Calculated properties

Compound & Space group & Case & Functional & Remark & Result \\
\hline
monoclinic CaNbF7 & P2_1/m, monoclinic & electrons & r2SCAN with spin–orbit coupling & The electrons are so heavy that they may hop rather than move in bands, which the calculation assumes & Seebeck coefficient at 900 K (doping 1e+18 per cm³) -876 μV/K; Seebeck coefficient at 900 K (doping 1e+19 per cm³) -678 μV/K; Seebeck coefficient at 900 K (doping 1e+20 per cm³) -479 μV/K; Seebeck coefficient at 900 K (doping 1e+21 per cm³) -280 μV/K \\
monoclinic ordered Hg0.5Zn0.5Se & Cm, monoclinic & electrons & r2SCAN with spin–orbit coupling & The undoped crystal's own electrons and holes change the coefficient by 10 μV/K or more up to 10¹⁸ per cm³ at 900 K, and the second set's often at heavier doping and lower temperature too. Those values hang on the gap, and on giving electrons and holes the same relaxation time. r2SCAN usually makes a gap too narrow. HSE06 gives these bands a gap of 0.84 eV & Seebeck coefficient at 900 K (doping 1e+18 per cm³) -175 μV/K; Seebeck coefficient at 900 K (doping 1e+19 per cm³) -129 μV/K \\
orthorhombic ScGaS3 & Pnma, orthorhombic & holes & r2SCAN with spin–orbit coupling & - & Seebeck coefficient at 900 K (doping 1e+18 per cm³) 759 μV/K; Seebeck coefficient at 900 K (doping 1e+19 per cm³) 561 μV/K; Seebeck coefficient at 900 K (doping 1e+20 per cm³) 364 μV/K; Seebeck coefficient at 900 K (doping 1e+21 per cm³) 177 μV/K \\
Bi3O4Cl & C2/c & holes & HSE06 with spin–orbit coupling & - & Seebeck coefficient at 900 K (doping 1e+18 per cm³) 761 μV/K; Seebeck coefficient at 900 K (doping 1e+19 per cm³) 563 μV/K; Seebeck coefficient at 900 K (doping 1e+20 per cm³) 364 μV/K; Seebeck coefficient at 900 K (doping 1e+21 per cm³) 162 μV/K \\